DFT results

We ran DFT-r2SCAN on Ca5Al2Bi [I4/mcm] and found that its total spin magnetization with SOC is 1.59 μB per formula unit.
When the (001) surface of GaTi2V2Se8 [Imm2] (ending in 2 Se over 2 Se and 2 Ti, from the bulk band edges) is calculated with DFT-HSE06, the surface IP is 5.8 eV.
We ran HSE06 + spin-orbit coupling on p-type conduction in CsCl-type GaRh and found that its Seebeck coefficient S at T = 600 K and doping concentration 1e+18 cm⁻³ is -6 μV/K, its Seebeck coefficient S at T = 600 K and doping concentration 1e+19 cm⁻³ is -6 μV/K, its Seebeck coefficient S at T = 600 K and doping concentration 1e+20 cm⁻³ is -6 μV/K and its Seebeck coefficient S at T = 600 K and doping concentration 1e+21 cm⁻³ is -6 μV/K.
We ran r2SCAN+rVV10 on a Hf3Al3C5(0001) [P63/mmc]/LaCd(100) [Pm-3m] junction and found that its work of separation is 2.32 J/m2, its shortest nearest-neighbor distance across the interface is 2.61 angstrom and its contact potential difference Φ(Hf3Al3C5) − Φ(LaCd) is -0.209 eV.
When H6NaRuY [F-43m] is calculated with r2SCAN with HSE06 band edges, the Fermi-level limit for hole doping measured upward from the top of the valence band is 2.81 eV and the EC − EF at the n-type dopability limit is -0.10 eV.
When Na3TlPu2Se6 [C2/m] is calculated with r2SCAN+rVV10, the calculated direct band gap is 0.17 eV.
We ran DFT (LDA) on AlCdPS [R3m] and found that its lowest zone-center optical phonon frequency (negative if imaginary) is 69.12 1/cm.
When LaMgO6SrTa [Pc] is calculated with DFT-r2SCAN, the Fröhlich α (electrons) is 4.14, the electron polaron binding energy Ep is 297 meV, the m*_pol (electron) is 5.7 m0 and the effective LO phonon energy ħω_LO is 67 meV.